We ran OFR2 on the Co-Ni compound Co2Ni7 (P-31m, trigonal) and found that its ΔH_f is 0.0 eV/atom.
When the scandium titanium oxide Sc2Ti2O7 (Fd-3m, cubic) is calculated with LDA (remark: doubtful: it includes the strain energy of another functional's geometry), the ΔH_f is -3.6 eV/atom.
When the potassium barium cadmium oxide K2BaCd2O4 (C2/m, monoclinic) is calculated with MS1, the ΔH_f is -1.5 eV/atom.
When the manganese chromium oxide MnCr2O6 (P42/mnm, tetragonal) is calculated with r²SCAN, the ΔH_f is -2.1 eV/atom.
When Ga5N2PAs2 (R3m) is calculated with OFR2 (remark: doubtful: it includes the strain energy of another functional's geometry), the ΔH_f is -0.2 eV/atom.
When CaSeO3 (P21/c) is calculated with GGA-PBEsol, the ΔH_f is -2.0 eV/atom.
When BGO (I-43d, cubic) is calculated with revPBE+D3, the ΔH_f is -1.4 eV/atom.
When the calcium copper rhodium nitride Ca2CuRhN2 (Pmmm, orthorhombic) is calculated with r²SCAN, the ΔH_f is -0.7 eV/atom.
When the lithium lead phosphide Li4PbP2 (R-3m, rhombohedral) is calculated with r²SCAN, the ΔH_f is -0.5 eV/atom.
When C15b Laves phase MgSnCu4 is calculated with HSE, the ΔH_f is -0.2 eV/atom.
When the La-Pt-Au compound La7Pt4Au (Cm, monoclinic) is calculated with r²SCAN, the ΔH_f is -1.0 eV/atom.
When RaCr(AsO4)2 (C2/m) is calculated with r²SCAN+U, the ΔH_f is -2.0 eV/atom.